Simulation summary

TiHf$_2$V (space group F$\bar{4}$3m, #216) | AM05 | unit cell volume 287.9 Å³ | number of formula units Z 4
RbLiCaBr$_4$ (space group P2$_1$/m, #11) | r2SCAN+rVV10 | unit cell volume 425.6 Å³ | number of atoms in the cell 14
NaRbBi$_2$S$_4$ (space group C2, #5) | HSE06 | unit cell volume (16 atoms) 480.3 Å³ | volume per atom 30.02 Å³
LaCoBN (space group P4/nmm) | r2SCAN | unit cell volume 102.1 Å³ | number of formula units Z 2
Nb4W3Mo2 (space group P-3m1) | PBEsol | unit cell volume (Z = 1) 146.9 Å³
beta-lithium orthophosphate | PBEsol | unit cell volume 154.4 Å³ | number of formula units Z 2
Cu$_2$RhBr$_6$ (space group R$\bar{3}$, #148) | r2SCAN+D3(BJ) | unit cell volume (hexagonal axes) 640.5 Å³ | number of atoms in the cell 27
SrTiO3 (space group R3c) | PBEsol | unit cell volume (hexagonal axes, 30 atoms) 354.7 Å³
caesium tetraiodocadmate (space group P2$_1$/m, #11) | PBE | unit cell volume (14 atoms) 759.4 Å³ | volume per atom 54.24 Å³
Pt$_4$Pd$_4$Ga (space group I4/mmm, #139) | MACE-MPA-0 (machine-learned potential) | unit cell volume (Z = 2) 275.1 Å³ | volume per atom 15.28 Å³
VPd$_7$ (space group I4/mmm, #139) | r2SCAN | unit cell volume 235.2 Å³ | number of atoms in the cell 16
Sc3Te (space group Cmcm) | r2SCAN+rVV10 | unit cell volume (16 atoms) 375.8 Å³
KRbInNaCl$_6$ (space group F$\bar{4}$3m, #216) | PBEsol | unit cell volume (Z = 4) 1115 Å³
lanthanum orthoantimonate (space group I4$_1$/a, #88) | PBEsol | unit cell volume (Z = 4) 338.0 Å³ | volume per atom 14.08 Å³
Zn$_3$PCl$_2$I (space group Pm, #6) | MACE-MPA-0+D3(BJ) (machine-learned potential) | unit cell volume 178.8 Å³ | number of formula units Z 1
Ca$_2$MgB$_2$O$_6$ (space group C2/m, #12) | r2SCAN+D3(BJ)-ATM | unit cell volume (22 atoms) 225.2 Å³ | volume per atom 10.24 Å³